1. rhombohedral Mg3InGe8 in No. 166: AM05 cell volume (hexagonal axes) 774.5 Å³, number of atoms in the cell 36
2. RbSiH3 in P21/m: LDA cell volume 158.6 Å³, number of atoms in the cell 10
3. triclinic C12H12Br4CuN2 in No. 2: HSE06+D3(BJ) cell volume (Z = 1) 374.1 Å³
4. Cu3Au-type Ni3Mn: MACE-MPA-0 (machine-learned potential) cell volume (4 atoms) 45.77 Å³, volume per atom 11.44 Å³
5. antiperovskite Mg3NAs in No. 221: rSCAN cell volume (Z = 1) 74.26 Å³, volume per atom 14.85 Å³
6. tetragonal La2AgZnSb4 in No. 115: GGA-PBE cell volume (8 atoms) 213.4 Å³
7. 1T-PtS2 in P-3m1: BEEF-vdW cell volume 65.22 Å³, number of atoms in the cell 3
8. orthorhombic PdIn2O4 in No. 71: r2SCAN+rVV10 cell volume 184.5 Å³, number of formula units Z 2
9. monoclinic HfZrCN in No. 11: GGA-PBEsol cell volume 96.33 Å³, number of atoms in the cell 8, volume per atom 12.04 Å³
10. tetragonal SnSi3 in No. 115: SCAN+rVV10 cell volume (8 atoms) 185.3 Å³
11. rhombohedral TiWC2 in No. 160: HSE03 cell volume (hexagonal axes) 121.8 Å³, number of formula units Z 3
12. monoclinic Ba4PtN2 in No. 10: r2SCAN+rVV10 cell volume (7 atoms) 205.0 Å³
13. tetragonal KPt4Sn2 in No. 140: GGA-PBE cell volume 592.8 Å³, number of formula units Z 4
14. monoclinic CuPd4O5 in No. 6: r²SCAN cell volume 243.2 Å³, number of atoms in the cell 20
15. tetragonal MoSiGe in No. 107: GGA-PBEsol cell volume 84.24 Å³, number of atoms in the cell 6, volume per atom 14.04 Å³
16. alpha-Sn: rSCAN cell volume (8 atoms) 282.2 Å³